{"formula": "NaZnSiO4H", "sg": "P2_12_12_1", "case": "at 300 K", "xc": "r2SCAN meta-GGA", "frequency at which the normalised accumulated lattice thermal conductivity reaches 50% [cm^-1]": 56, "frequency at which the normalised accumulated lattice thermal conductivity reaches 90% [cm^-1]": 113}
{"formula": "Al2SbP", "sg": "I-42d", "case": "at 600 K", "xc": "r²SCAN+rVV10", "frequency at which the normalised accumulated lattice thermal conductivity reaches 50% [cm^-1]": 44, "frequency at which the normalised accumulated lattice thermal conductivity reaches 90% [cm^-1]": 100}
{"formula": "2H-CoAgO2", "case": "at 300 K", "xc": "r²SCAN+U", "frequency at which the normalised accumulated lattice thermal conductivity reaches 50% [cm^-1]": 150, "frequency at which the normalised accumulated lattice thermal conductivity reaches 90% [cm^-1]": 320}
{"formula": "CrMg2N3", "sg": "Cmc2_1", "case": "at 300 K", "xc": "r2SCAN meta-GGA", "frequency at which the normalised accumulated lattice thermal conductivity reaches 50% [cm^-1]": 99, "frequency at which the normalised accumulated lattice thermal conductivity reaches 90% [cm^-1]": 241}
{"formula": "Nd2O2Se", "sg": "P-3m1", "case": "at 300 K", "xc": "r2SCAN meta-GGA", "frequency at which the normalised accumulated lattice thermal conductivity reaches 50% [cm^-1]": 77, "frequency at which the normalised accumulated lattice thermal conductivity reaches 90% [cm^-1]": 128}
{"formula": "BaSiTeO6", "sg": "P312", "case": "at 300 K", "xc": "r2SCAN meta-GGA", "frequency at which the normalised accumulated lattice thermal conductivity reaches 50% [cm^-1]": 77, "frequency at which the normalised accumulated lattice thermal conductivity reaches 90% [cm^-1]": 212}
{"formula": "ScCuS2", "sg": "P3m1", "case": "at 600 K", "xc": "r2SCAN meta-GGA", "frequency at which the normalised accumulated lattice thermal conductivity reaches 50% [cm^-1]": 43, "frequency at which the normalised accumulated lattice thermal conductivity reaches 90% [cm^-1]": 146}
{"formula": "HgMgSi2P4", "sg": "I-4", "case": "at 600 K", "xc": "r2SCAN meta-GGA", "frequency at which the normalised accumulated lattice thermal conductivity reaches 50% [cm^-1]": 36, "frequency at which the normalised accumulated lattice thermal conductivity reaches 90% [cm^-1]": 185}
{"formula": "Mg3V2O8", "sg": "R-3m", "case": "at 300 K", "xc": "r2SCAN meta-GGA", "frequency at which the normalised accumulated lattice thermal conductivity reaches 50% [cm^-1]": 93, "frequency at which the normalised accumulated lattice thermal conductivity reaches 90% [cm^-1]": 271}
{"formula": "1T-ZrS2", "case": "at 300 K", "xc": "r²SCAN+rVV10", "frequency at which the normalised accumulated lattice thermal conductivity reaches 50% [cm^-1]": 52, "frequency at which the normalised accumulated lattice thermal conductivity reaches 90% [cm^-1]": 152}
{"formula": "Ta2RuPtSn2", "sg": "I-42d", "case": "at 600 K", "xc": "r2SCAN meta-GGA", "frequency at which the normalised accumulated lattice thermal conductivity reaches 50% [cm^-1]": 55, "frequency at which the normalised accumulated lattice thermal conductivity reaches 90% [cm^-1]": 123}
{"formula": "AcCl3", "sg": "P6_3/m", "case": "at 300 K", "xc": "r²SCAN+rVV10", "frequency at which the normalised accumulated lattice thermal conductivity reaches 50% [cm^-1]": 38, "frequency at which the normalised accumulated lattice thermal conductivity reaches 90% [cm^-1]": 86}
{"formula": "In3BiSr2O8", "sg": "R3m", "case": "at 600 K", "xc": "r2SCAN meta-GGA", "frequency at which the normalised accumulated lattice thermal conductivity reaches 50% [cm^-1]": 39, "frequency at which the normalised accumulated lattice thermal conductivity reaches 90% [cm^-1]": 137}
{"formula": "RbLaSe4", "sg": "P4/nbm", "case": "at 300 K", "xc": "r²SCAN+rVV10", "frequency at which the normalised accumulated lattice thermal conductivity reaches 50% [cm^-1]": 39, "frequency at which the normalised accumulated lattice thermal conductivity reaches 90% [cm^-1]": 88}
{"formula": "LaRbSeS", "sg": "R3m", "case": "at 300 K", "xc": "r²SCAN+rVV10", "frequency at which the normalised accumulated lattice thermal conductivity reaches 50% [cm^-1]": 51, "frequency at which the normalised accumulated lattice thermal conductivity reaches 90% [cm^-1]": 96}
{"formula": "Li2Si2O5", "sg": "Ccc2", "case": "at 300 K", "xc": "r2SCAN meta-GGA", "frequency at which the normalised accumulated lattice thermal conductivity reaches 50% [cm^-1]": 67, "frequency at which the normalised accumulated lattice thermal conductivity reaches 90% [cm^-1]": 271}
{"formula": "Ba7Sn(BO3)6", "sg": "R-3", "case": "at 600 K", "xc": "r2SCAN meta-GGA", "frequency at which the normalised accumulated lattice thermal conductivity reaches 50% [cm^-1]": 37, "frequency at which the normalised accumulated lattice thermal conductivity reaches 90% [cm^-1]": 126}
{"formula": "Ga2BaTe4", "sg": "P4/nbm", "case": "at 600 K", "xc": "r²SCAN+rVV10", "frequency at which the normalised accumulated lattice thermal conductivity reaches 50% [cm^-1]": 27, "frequency at which the normalised accumulated lattice thermal conductivity reaches 90% [cm^-1]": 88}
{"formula": "CrAsTe", "sg": "P2_13", "case": "at 300 K", "xc": "r2SCAN meta-GGA", "frequency at which the normalised accumulated lattice thermal conductivity reaches 50% [cm^-1]": 60, "frequency at which the normalised accumulated lattice thermal conductivity reaches 90% [cm^-1]": 90}
{"formula": "alpha-LaSc3B4O12", "case": "at 600 K", "xc": "r2SCAN meta-GGA", "frequency at which the normalised accumulated lattice thermal conductivity reaches 50% [cm^-1]": 103, "frequency at which the normalised accumulated lattice thermal conductivity reaches 90% [cm^-1]": 392}
{"formula": "TaMnLaSrO6", "sg": "Pc", "case": "at 300 K", "xc": "r²SCAN+U", "frequency at which the normalised accumulated lattice thermal conductivity reaches 50% [cm^-1]": 48, "frequency at which the normalised accumulated lattice thermal conductivity reaches 90% [cm^-1]": 148}
{"formula": "beta-HfMo2O8", "sg": "C2/c", "case": "at 300 K", "xc": "r2SCAN meta-GGA", "frequency at which the normalised accumulated lattice thermal conductivity reaches 50% [cm^-1]": 50, "frequency at which the normalised accumulated lattice thermal conductivity reaches 90% [cm^-1]": 390}
{"formula": "LiSiBO4", "sg": "I-4", "case": "at 600 K", "xc": "r2SCAN meta-GGA", "frequency at which the normalised accumulated lattice thermal conductivity reaches 50% [cm^-1]": 137, "frequency at which the normalised accumulated lattice thermal conductivity reaches 90% [cm^-1]": 319}
{"formula": "FeYSr2O5", "sg": "Cmc2_1", "case": "at 300 K", "xc": "r²SCAN+U", "frequency at which the normalised accumulated lattice thermal conductivity reaches 50% [cm^-1]": 64, "frequency at which the normalised accumulated lattice thermal conductivity reaches 90% [cm^-1]": 194}
{"formula": "BiInPt2Hf2", "sg": "I-42d", "case": "at 300 K", "xc": "r2SCAN meta-GGA", "frequency at which the normalised accumulated lattice thermal conductivity reaches 50% [cm^-1]": 45, "frequency at which the normalised accumulated lattice thermal conductivity reaches 90% [cm^-1]": 104}
{"formula": "Ba4NdMn3O12", "sg": "R-3m", "case": "at 300 K", "xc": "r²SCAN+U", "frequency at which the normalised accumulated lattice thermal conductivity reaches 50% [cm^-1]": 79, "frequency at which the normalised accumulated lattice thermal conductivity reaches 90% [cm^-1]": 317}
{"formula": "ReLi5N4", "sg": "Pmmn", "case": "at 300 K", "xc": "r2SCAN meta-GGA", "frequency at which the normalised accumulated lattice thermal conductivity reaches 50% [cm^-1]": 63, "frequency at which the normalised accumulated lattice thermal conductivity reaches 90% [cm^-1]": 122}
{"formula": "SrBaAs4", "sg": "Pm", "case": "at 300 K", "xc": "r²SCAN+rVV10", "frequency at which the normalised accumulated lattice thermal conductivity reaches 50% [cm^-1]": 43, "frequency at which the normalised accumulated lattice thermal conductivity reaches 90% [cm^-1]": 102}
{"formula": "pyrochlore Sn2Nd2O7", "case": "at 300 K", "xc": "r2SCAN meta-GGA", "frequency at which the normalised accumulated lattice thermal conductivity reaches 50% [cm^-1]": 52, "frequency at which the normalised accumulated lattice thermal conductivity reaches 90% [cm^-1]": 171}
{"formula": "RuAlInO6", "sg": "P-31c", "case": "at 300 K", "xc": "r2SCAN meta-GGA", "frequency at which the normalised accumulated lattice thermal conductivity reaches 50% [cm^-1]": 78, "frequency at which the normalised accumulated lattice thermal conductivity reaches 90% [cm^-1]": 168}
{"formula": "Y2ZnMnO6", "sg": "P21/c", "case": "at 300 K", "xc": "r²SCAN+U", "frequency at which the normalised accumulated lattice thermal conductivity reaches 50% [cm^-1]": 68, "frequency at which the normalised accumulated lattice thermal conductivity reaches 90% [cm^-1]": 202}
{"formula": "Ca2Cr3O8", "sg": "P-1", "case": "at 600 K", "xc": "r²SCAN+U", "frequency at which the normalised accumulated lattice thermal conductivity reaches 50% [cm^-1]": 80, "frequency at which the normalised accumulated lattice thermal conductivity reaches 90% [cm^-1]": 223}